DFT results

trigonal Ra₃CdTa₂O₉ (radium cadmium tantalum oxide) (space group P-3m1, #164) | r2SCAN | electron effective mass in the ab plane 1.1 m_e | electron effective mass along c 5.5 m_e
Li6Mg3Zn (space group P21/m) | r2SCAN | R(450 nm) 79 % | R(550 nm) 77 % | R(633 nm) 70 % | R(650 nm) 70 %
Ta(100) deposited on Cu₂MgSiSe₄(010) | r2SCAN+rVV10 (remark: this method failed a lab check: work of separation) | W_sep 2.38 J m⁻²
hexagonal NaBe₄SbO₇ (space group P6₃mc, #186), at 300 kelvin | r2SCAN | third-order force as a percentage of the second-order force for classical thermal displacements 12 | percentage contribution of four-phonon processes to the scattering of heat-carrying phonons 18 | percentage of lattice thermal conductivity from wave-like tunnelling 2
Bi4STe5 (space group Cm) | r2SCAN+D3(BJ) | directional harmonic mean hole mass ⟨1/m_h*⟩⁻¹ 0.184 m_e
monoclinic ordered Sn₀.₅Si₂.₅P₄ (space group Pm, #6) | mTASK (remark: doubtful: the cells may differ in a second way, such as a distortion that only some of them made, so their differences needn't come from the stated change) | effective mass of electrons 0.38 m_e
orthorhombic Y-Ru-Zn compound Y₃Ru₂Zn₃ (space group Cmcm, #63) | r2SCAN | density of states at the Fermi energy 0.57 per eV per atom
ZnCo3Fe7GeO16 (space group Cm) | r2SCAN+U | enthalpy of formation -1.61 eV atom⁻¹
orthorhombic MgHg₄STe₄ (space group Imm2, #44) | r2SCAN | enthalpy of formation -0.40 eV atom⁻¹
hexagonal Mn-Cu-Ga compound MnCuGa (space group P6₃/mmc, #194), (11-20) slab, slab: large | RPBE | oxygen adsorption energy calculated with the RPBE functional -0.407 eV
orthorhombic Rh-Al compound Rh₅Al (space group Cmmm, #65) | r2SCAN | density of states at the Fermi energy 1.08 per eV per atom
tetragonal Sr₂HFBr₂ (space group P-4m2, #115) | PBEsol | C33 47.56 GPa | C44 27.30 GPa | Poisson's ratio (Voigt–Reuss–Hill average) 0.267 | v_L (polycrystal) 3.943 km s⁻¹ | isotropic aggregate V_S 2.222 km s⁻¹ | θ_D from the mean sound velocity 266.8 K
NaErO2 (space group C2/c), at 300 K | r2SCAN | frequency at 50% cumulative lattice thermal conductivity 60 cm^-1 | frequency at 90% cumulative lattice thermal conductivity 167 cm^-1
non-crystalline Hf₂₀.₈Al₁₅.₁O₆₄.₂ | r2SCAN+rVV10 (remark: a learned potential made the glass; this method failed its lab check; its conductivities tend to be low) | 100 K thermal conductivity by the Allen-Feldman (AF) method 0.377 W/m-K | 150 K thermal conductivity by the Allen-Feldman (AF) method 0.557 W/m-K | 200 K thermal conductivity by the Allen-Feldman (AF) method 0.704 W/m-K | 250 K thermal conductivity by the Allen-Feldman (AF) method 0.816 W/m-K | 400 K thermal conductivity by the Allen-Feldman (AF) method 1.00 W/m-K | 500 K thermal conductivity by the Allen-Feldman (AF) method 1.07 W/m-K
orthorhombic Sr₂MgAs₂ (strontium magnesium arsenide) (space group Cmc2₁, #36), at 600 kelvin | r2SCAN+rVV10 | median mean free path of heat-carrying phonons 15 nm | v_median of heat-carrying phonons 2.2 km s⁻¹ | median phonon lifetime (heat-carrying modes) 5.6 ps
orthorhombic CsAmI₃ (cesium americium iodide) (space group Cmcm, #63) | r2SCAN+rVV10 shifted to the HSE06 gap | refractive index in the long-wavelength limit 1.97 | ε_∞ 3.90 | index of refraction at 589 nm 2.20 | long-wavelength birefringence 0.085 | 589 nm birefringence 0.402 | energy at which direct absorption first reaches 1 per micrometre 2.14 eV
monoclinic lanthanum tantalate (space group P2₁/c, #14) | HSE06 | theoretical bandgap energy 5.02 eV
Y2ScCu4Ge4 (space group Immm) | r2SCAN | interband imaginary permittivity ε″ at 3 eV 17 | interband imaginary permittivity ε″ at 5 eV 9.0
orthorhombic Sc₃Ag₄Ge₂Si₂ (space group Immm, #71) | r2SCAN | shortest Ag–Ge distance 2.54 angstrom | shortest Ag–Si distance 2.55 angstrom | shortest Sc–Ge distance 2.96 angstrom | shortest Sc–Si distance 2.98 angstrom
HgBeSe2 (space group I-42d), electrons | r2SCAN+SOC | (PF/τ)_max (900 K, abs(S) ≥ 100 μV/K) 7.9 ×10¹⁰ W/(m K² s)
rhombohedral MgAl₂SiO₆ (space group R-3, #148) | PBEsol (remark: without LO-TO splitting) | highest phonon wavenumber at q = 0 (without LO–TO splitting) 786 cm^-1
indium vanadate-V | r2SCAN+SOC | intrinsic conductivity per unit relaxation time (σ/τ) along the best-conducting principal axis at T = 900 K 7.2e-05 ×10¹⁸ per Ω m s | second-largest eigenvalue of the σ/τ tensor at zero doping and 900 K 4.2e-05 ×10¹⁸ per Ω m s | undoped conductivity-to-relaxation-time ratio in the third most conductive principal direction at 900 K 3.3e-05 ×10¹⁸ per Ω m s
monoclinic Nb₅Se₈ (niobium selenide) (space group C2/m, #12), (100) slab | r2SCAN+rVV10 | work function φ 5.70 eV
Mg(0001)/C49-type TiSi₂(111) interface | r2SCAN+rVV10 (remark: this method failed its lab check) | W_sep 1.65 J m⁻² | work of adhesion (limited to the metal's work of cohesion) 1.33 J m⁻² | contact angle 0 degrees
Mg3TeSe2 (space group Cc), (101) surface, ending in Mg over MgTeSe2, from the bulk band edges | HSE06 | surface ionization energy 6.49 eV
rhombohedral Y₆TeO₁₂ (space group R-3, #148) | r2SCAN | κ_ph,a (300 K, r2SCAN BTE) 5.83 W/m-K | phonon thermal conductivity along b at room temperature from r²SCAN Boltzmann transport calculations 5.83 W/m-K | c-axis lattice thermal conductivity at room temperature from the Boltzmann transport equation with r2SCAN 7.58 W/m-K | MFP below which phonons contribute 50% of κ_lat at room temperature (r²SCAN, BTE) 48.7 nm | average lattice thermal conductivity κ_L at room temperature without isotope scattering (Boltzmann transport equation, r2SCAN) 6.42 W/m-K | τ_4ph⁻¹/τ_tot⁻¹ for heat-carrying modes (r2SCAN-BTE, T = 300 K) 6.2 %
monoclinic Ag₂HgGeTe₂S₂ (space group C2, #5), N_S center, under the most favorable growth conditions for the defect | r2SCAN+rVV10 with HSE06 band edges | midgap formation energy 2.91 eV
Ca3GeO5 (space group P-43m) | LDA | theoretical bandgap energy 2.46 eV
C49 titanium disilicide, V_Si× center, Wyckoff position 4c at (0, 0.44, 0.25), Si-rich limit | r2SCAN | formation energy E_f 0.77 eV
monoclinic MnBO₃ (space group C2/c, #15) | r2SCAN+U | electron effective mass at 12° from [101] 0.64 m_e | electron effective mass along [010] 0.92 m_e | electron effective mass at 11° from [10−1] 2.4 m_e
Zn3Al13 (space group Amm2) | r2SCAN | hyperbolic bandwidth 0.00 eV | average interband ε₂ between 800 and 2500 nm 46
tetragonal C₁₀H₆CaN₄O₄ (space group I4₁/amd, #141) | r2SCAN+rVV10 | electron effective mass in the ab plane 3.5 m_e | electron effective mass along c 11 m_e